{"compound": "Ti5VC6", "space_group": "C2/m", "system": "phosphorus at an interstitial site (P_i)", "method": "r²SCAN", "remark": "with one C atom pushed out of its site", "binding energy of an extra phosphorus atom to the host lattice [eV]": -3.78, "volume change on inserting one P atom [Å³]": 17.2}